First-principles data

formula  space group  case  theory  remark  result
delafossite ScAgO2  R-3m  C_O defect  r2SCAN with HSE06 band edges  -  no. of unpaired e⁻ (charge +4) 0.00; no. of unpaired e⁻ (charge +3) 1; no. of unpaired e⁻ (charge +2) 0.00; no. of unpaired e⁻ (charge 0) 2; no. of unpaired e⁻ (charge -1) 1; no. of unpaired e⁻ (charge -2) 0.00
Mg3P2  Ia-3  O on P's site, site 24d at 0.27 0 0.25  r2SCAN with HSE06 band edges  -  no. of unpaired e⁻ (charge +1) 0.00; no. of unpaired e⁻ (charge 0) 1
Na2Sb4O7  C2/c  vanadium substituting for antimony, Wyckoff site 8f, x = 0.21, y = 0.43, z = 0.28  r2SCAN with HSE06 band edges  -  no. of unpaired e⁻ (charge +2) 0.00; no. of unpaired e⁻ (charge +1) 1; no. of unpaired e⁻ (charge 0) 2; no. of unpaired e⁻ (charge -1) 3
WO3  P-421m  Ni_W defect  r2SCAN with HSE06 band edges  further charges may be stable; The perfect crystal gains by a distortion that a defect or a carrier set off in another calculation, so it is probably unstable at 0 K, and these numbers are for the undistorted form  no. of unpaired e⁻ (charge -2) 4; no. of unpaired e⁻ (charge -3) 1; no. of unpaired e⁻ (charge -4) 2
Y4Al2O9  P21/c  N on O's site, site 4e at 0.43 0.24 0.62  r2SCAN with HSE06 band edges  -  no. of unpaired e⁻ (charge +3) 0.00; no. of unpaired e⁻ (charge +2) 1; no. of unpaired e⁻ (charge +1) 0.00; no. of unpaired e⁻ (charge 0) 1; no. of unpaired e⁻ (charge -1) 0.00
Li2HfO3  C2/c  interstitial O  r2SCAN with HSE06 band edges  -  no. of unpaired e⁻ (charge +2) 0.00; no. of unpaired e⁻ (charge +1) 1; no. of unpaired e⁻ (charge 0) 0.00; no. of unpaired e⁻ (charge -1) 1; no. of unpaired e⁻ (charge -2) 0.00
Lu2CaO4  Pnma  Cl_O defect, Wyckoff 4c, x = 0.08, y = 0.25, z = 0.58  r2SCAN with HSE06 band edges  further charges may be stable  no. of unpaired e⁻ (charge +1) 0.00; no. of unpaired e⁻ (charge 0) 1
GeSi2As3  C2/m  V_Si defect, atomic position 4i: 0.26, 0, 0.71  r2SCAN+rVV10 with HSE06 band edges  further charges may be stable  no. of unpaired e⁻ (charge 0) 0.00; no. of unpaired e⁻ (charge -1) 1; no. of unpaired e⁻ (charge -2) 0.00
TiBa3S5  I4/mcm  Ta_Ti defect  r2SCAN+rVV10 with HSE06 band edges  further charges may be stable  no. of unpaired e⁻ (charge +1) 0.00; no. of unpaired e⁻ (charge 0) 1
HfBa3F10  Cmcm  S_F defect, 8g (0.16, 0.6, 0.25)  r2SCAN with HSE06 band edges  further charges may be stable  no. of unpaired e⁻ (charge +3) 0.00; no. of unpaired e⁻ (charge +2) 1; no. of unpaired e⁻ (charge +1) 0.00; no. of unpaired e⁻ (charge 0) 1; no. of unpaired e⁻ (charge -1) 0.00
C16H16O5S  P-1  Cl on O's site, site 2i at 0.1 0.23 0.45  r2SCAN+rVV10 with HSE06 band edges  further charges may be stable  no. of unpaired e⁻ (charge +1) 0.00; no. of unpaired e⁻ (charge 0) 1
Ca5Si2N6  C2/m  V_Ca defect, 4h site at (0, 0.24, 0.5)  r2SCAN with HSE06 band edges  -  no. of unpaired e⁻ (charge -1) 1; no. of unpaired e⁻ (charge -2) 0.00
AlZnON  Pmc21  V_N defect  r2SCAN with HSE06 band edges  further charges may be stable  no. of unpaired e⁻ (charge +3) 0.00; no. of unpaired e⁻ (charge +1) 0.00; no. of unpaired e⁻ (charge 0) 1
ordered Hg0.25Cd0.75S  P-43m  Cr_Cd defect  r2SCAN+rVV10 with HSE06 band edges  -  no. of unpaired e⁻ (charge +2) 2; no. of unpaired e⁻ (charge +1) 3; no. of unpaired e⁻ (charge 0) 4
tetragonal TiPbO3  -  Cr_i defect  r2SCAN with HSE06 band edges  further charges may be stable  no. of unpaired e⁻ (charge +6) 2; no. of unpaired e⁻ (charge +4) 2; no. of unpaired e⁻ (charge +3) 3; no. of unpaired e⁻ (charge +2) 4; no. of unpaired e⁻ (charge 0) 2
CuBSe2  Pna21  F_Se defect, 4a (0.11, 0.14, 0.61)  r2SCAN with HSE06 band edges  -  no. of unpaired e⁻ (charge +1) 0.00; no. of unpaired e⁻ (charge -1) 0.00; no. of unpaired e⁻ (charge -2) 1